Calculated properties

PBEsol+DMFT at 600 K predicts that CaCoF4 (I41/a) (double counting: following, kelvin: 600) has a smaller of the magnetic-ion shares of the valence and conduction band edge states in DMFT, taken as 0 when no gap exists or a wide band sets it of 93 % and an average long-lived magnetic moment of the Co atoms from DMFT of 2.9 Bohr magnetons.
PBEsol+DMFT at 600 K predicts that NbTcO4 (I41md) (double counting: following, kelvin: 600) has a smaller of the magnetic-ion shares of the valence and conduction band edge states in DMFT, taken as 0 when no gap exists or a wide band sets it of 70 %.
PBEsol+DMFT at 600 K predicts that Ca2AlCrO5 (Ima2) has a smaller of the magnetic-ion shares of the valence and conduction band edge states in DMFT, taken as 0 when no gap exists or a wide band sets it of 76 % and an average long-lived magnetic moment of the Cr atoms from DMFT of 2.9 Bohr magnetons.
PBEsol+DMFT at 600 K with a fixed double counting gives ScTi3Mn2Fe6 (P3m1) (double counting: fixed, kelvin: 600) a smaller of the magnetic-ion shares of the valence and conduction band edge states in DMFT, taken as 0 when no gap exists or a wide band sets it of 0.0 %.
PBEsol+DMFT at 600 K gives MnAl2O4 spinel (double counting: following, kelvin: 600) a smaller of the magnetic-ion shares of the valence and conduction band edge states in DMFT, taken as 0 when no gap exists or a wide band sets it of 0.0 % and an average long-lived magnetic moment of the Mn atoms from DMFT of 4.8 Bohr magnetons.
PBEsol+DMFT at 600 K gives MnSbF8 (C2/c) (double counting: following, kelvin: 600) a smaller of the magnetic-ion shares of the valence and conduction band edge states in DMFT, taken as 0 when no gap exists or a wide band sets it of 51 %.
PBEsol+DMFT at 1200 K with U = 7 eV and no U on the anions gives Ni7O8 (Fm-3m) (u: 7.0, double counting: following, kelvin: 1200) a smaller of the magnetic-ion shares of the valence and conduction band edge states in DMFT, taken as 0 when no gap exists or a wide band sets it of 0.0 %.
PBEsol+DMFT at 1200 K with a fixed double counting predicts that Fe7P (Im-3m) (double counting: fixed, kelvin: 1200) has a smaller of the magnetic-ion shares of the valence and conduction band edge states in DMFT, taken as 0 when no gap exists or a wide band sets it of 0.0 %.